{"compound": "Mo2W5", "space_group": "R-3m", "method": "DFT-LDA", "volume of the conventional unit cell (hexagonal axes, 21 atoms) [Å³]": 321.7, "volume per atom [Å³]": 15.32}
{"compound": "tetragonal InTlHf₂Sc₄", "space_group": "P4/mmm", "method": "HSE", "volume of the conventional unit cell [Å³]": 369.8, "number of formula units Z": 2, "volume per atom [Å³]": 23.11}
{"compound": "tetragonal ZnSn₂MgSe₄", "space_group": "P4̄2m", "method": "HSEsol", "volume of the conventional unit cell [Å³]": 239.2, "number of formula units Z": 1}
{"compound": "Ag2InBi3", "space_group": "Amm2", "method": "r²SCAN", "volume of the conventional unit cell (12 atoms) [Å³]": 319.6}
{"compound": "monoclinic Al₂Mn₇O₁₀", "space_group": "C2", "method": "r²SCAN+U", "volume of the conventional unit cell (Z = 2) [Å³]": 496.7}
{"compound": "V3Ga2Al7", "space_group": "I4/mmm", "method": "r²SCAN", "volume of the conventional unit cell (24 atoms) [Å³]": 344.9, "volume per atom [Å³]": 14.37}
{"compound": "Cu5Sb4Te5", "space_group": "R3m", "method": "r²SCAN", "volume of the conventional unit cell (hexagonal axes, Z = 3) [Å³]": 1165}
{"compound": "klockmannite CuSe", "space_group": "P63/mmc", "method": "MS2", "volume of the conventional unit cell (Z = 6) [Å³]": 235.2}
{"compound": "cubic Ge₅C₃", "space_group": "P4̄3m", "method": "GFN1-xTB (tight binding)", "volume of the conventional unit cell (Z = 1) [Å³]": 122.5}
{"compound": "NaOsCa2O6", "space_group": "Fm-3m", "method": "MACE-MPA-0 (machine-learned potential)", "volume of the conventional unit cell (40 atoms) [Å³]": 521.7, "volume per atom [Å³]": 13.04}
{"compound": "orthorhombic AlCa₃N₃", "space_group": "Cmcm", "method": "SevenNet-l3i5 (machine-learned potential)", "volume of the conventional unit cell (28 atoms) [Å³]": 446.3}
{"compound": "LiAgIn2Se4", "space_group": "I-4", "method": "r²SCAN", "volume of the conventional unit cell [Å³]": 435.4, "number of formula units Z": 2}
{"compound": "tetragonal Ru₂SrAs₂", "space_group": "I4/mmm", "method": "GGA-PBE", "volume of the conventional unit cell (10 atoms) [Å³]": 200.9}
{"compound": "rhombohedral Ga₂AlSc₂N₅", "space_group": "R3m", "method": "r²SCAN", "volume of the conventional unit cell (hexagonal axes) [Å³]": 300.2, "number of formula units Z": 3, "volume per atom [Å³]": 10.01}
{"compound": "tetragonal TlNa₂PSe₄", "space_group": "I4̄2m", "method": "GGA-PBEsol", "volume of the conventional unit cell [Å³]": 437.5, "number of formula units Z": 2}
{"compound": "hexagonal TiHfSi", "space_group": "P6̄2m", "method": "GAM", "volume of the conventional unit cell [Å³]": 146.7, "number of atoms in the cell": 9}
{"compound": "rhombohedral In₄BP₃Sb₂", "space_group": "R3m", "method": "GGA-PBEsol", "volume of the conventional unit cell (hexagonal axes) [Å³]": 779.2, "number of atoms in the cell": 30}
{"compound": "hexagonal Al₃Pt₂Lu", "space_group": "P6/mmm", "method": "GGA-PBEsol", "volume of the conventional unit cell [Å³]": 101.1, "number of formula units Z": 1}
{"compound": "CsPt2S3", "space_group": "R-3m", "method": "HSEsol", "volume of the conventional unit cell (hexagonal axes, 36 atoms) [Å³]": 904.7}
{"compound": "triclinic Mo₂CoNaO₈", "space_group": "P1̄", "method": "PBE+U", "volume of the conventional unit cell [Å³]": 369.6, "number of formula units Z": 2}
{"compound": "orthorhombic SnSe₂", "space_group": "Ibam", "method": "PET-MAD-S 1.6+D3(BJ) (machine-learned potential)", "volume of the conventional unit cell (12 atoms) [Å³]": 389.2, "volume per atom [Å³]": 32.44}
{"compound": "orthorhombic GaTi₃B₂", "space_group": "Pmmm", "method": "r²SCAN", "volume of the conventional unit cell [Å³]": 146.9, "number of formula units Z": 2}
{"compound": "trigonal Sc₂CI₂", "space_group": "P3̄m1", "method": "r²SCAN+rVV10", "volume of the conventional unit cell [Å³]": 115.6, "number of formula units Z": 1}
{"compound": "hexagonal AlLiO₂", "space_group": "P6₃mc", "method": "r²SCAN", "volume of the conventional unit cell (16 atoms) [Å³]": 128.5, "volume per atom [Å³]": 8.030}